According to HSE, orthorhombic AlCuNi (Imma) has a unit cell volume (12 atoms) of 149.9 Å³ and a volume per atom of 12.49 Å³.